compound & space group & case & method & result \\
\hline
TaNb3CN3 & P3m1 & - & optB86b-vdW & mean density of states in a window of roughly ±0.2 eV centred on E_F 0.345 states/eV per atom \\
ordered Ta0.5Nb0.5O2 & C2/m, no. 12 & partner: Ag(111), face: (1 1 0) & DFT-r2SCAN & r2SCAN work of adhesion to Ag(111) 0.64 J/m2; adhesion-to-cohesion ratio for contact with silver (111) at the r²SCAN level 0.35; interfacial energy with Ag(111) (r2SCAN) 1.37 J/m2 \\
MgTi4N5 & I4/m & spin-orbit: if heavy & isotropic Eliashberg theory in r2SCAN & T_c (iso. Eliashberg, r2SCAN, incl. any SOC correction) 2.1 K \\
Ca2C3 & C2/m & - & r2SCAN+rVV10 & magnetic moment per atom 0.00 Bohr magnetons per atom \\
BaHf(AsO4)2 & C2/m, no. 12 & - & DFT-r2SCAN & frequency-pressure slope of the highest phonon mode 1.1 cm-1/GPa; Grüneisen parameter of the highest-frequency mode 0.05; min. Grüneisen γ (modes ≥ 50 cm-1) -0.8; bulk modulus 44 GPa \\
Ca3Ag2Sn3(041) surface & Cmcm, no. 63 & - & DFT-r2SCAN & vacuum work function 2.99 eV \\
ZrRu2O5 & Pmn21, no. 31 & - & DFT-r2SCAN & density 6.69 g/cm^3; E_compound − E_competing phases 106 meV/atom; E_coh 6.03 eV per atom; electronic density of states at the Fermi level N(E_F) 0.26 per eV per atom \\
Sc2VRh5B2 & P4/mbm & neutral Rh vacancy (4-fold site), 40-atom cell & DFT-PBEsol & mean density of states in a window of roughly ±0.4 eV centred on E_F 0.587 states/eV per atom; spin polarization near the Fermi level 23.08 %; total magnetic moment per cell 2.329 μB; highest spin magnetic moment among all atomic sites 0.542 μB \\